According to r²SCAN, a-ZrO<sub>2</sub> with a Ba<sub>3</sub>Ca metal gate (remark: a learned potential made the glass; this method failed a lab check: effective work function on HfO₂) has a metal gate effective work function of 3.57 eV.

At the r²SCAN level, a-ZrO<sub>2</sub> with a crystalline NiW metal gate, with 7 O/nm² at the interface (remark: a learned potential made the glass; this method failed its lab check) shows a metal gate effective work function of 4.524 eV.

According to r²SCAN, a-HfSiO<sub>4</sub> with a BePt metal gate (remark: a learned potential made the glass; this method failed a lab check: effective work function on HfO₂) has a metal gate effective work function of 4.488 eV.

According to r²SCAN, a-HfO<sub>2</sub> with a largely disordered CuNb metal gate, with 2 O/nm² at the interface (remark: a learned potential made the glass; this method failed its lab check) has a metal gate effective work function of 4.092 eV.

At the r²SCAN level, a-Al<sub>2</sub>O<sub>3</sub> with an AlRe metal gate (remark: a learned potential made the glass; this method failed a lab check: effective work function on HfO₂) shows a metal gate effective work function of 3.961 eV.

At the r²SCAN level, a-ZrO<sub>2</sub> with a CoSi<sub>3</sub> metal gate (remark: a learned potential made the glass; this method failed a lab check: effective work function on HfO₂) shows a metal gate effective work function of 3.931 eV.

At the r²SCAN level, BeSi3 on amorphous ZrO2 (remark: a learned potential made the glass; this method failed a lab check: effective work function on HfO₂) shows a metal gate effective work function of 3.74 eV.

At the r²SCAN level, a-HfO<sub>2</sub> with a Be<sub>3</sub>Ru metal gate (remark: a learned potential made the glass; this method failed a lab check: effective work function on HfO₂) shows a metal gate effective work function of 3.60 eV.

According to r²SCAN, a-HfO<sub>2</sub> with a CuHf metal gate (remark: a learned potential made the glass; this method failed a lab check: effective work function on HfO₂) has a metal gate effective work function of 3.529 eV.

At the r²SCAN level, a-Al<sub>2</sub>O<sub>3</sub> with a crystalline W<sub>3</sub>Rh metal gate, with 2 O/nm² at the interface (remark: a learned potential made the glass; this method failed its lab check) shows a metal gate effective work function of 4.322 eV.

According to r²SCAN, IrLu on amorphous ZrO2 (remark: a learned potential made the glass; this method failed a lab check: effective work function on HfO₂) has a metal gate effective work function of 3.65 eV.